Calculations on LiPrO2 [No. 14] with HSE06 yield an ion-clamped dielectric constant of 3.91, an optical index n of 1.98, an optical anisotropy Δn of 0.028, a reflectivity below the band gap of 0.108 and an electronic polarizability αe of 5.98 Å³ per formula unit.
With r2SCAN and r2SCAN+rVV10, we obtain for C6H8AgIN2 [P-1] an ion-clamped dielectric constant of 3.30, a lattice contribution to the static dielectric constant of 0.91, an optical index n of 1.82, an optical anisotropy Δn of 0.179, a reflectivity below the band gap of 0.084 and an electronic polarizability αe of 21.4 Å³ per formula unit.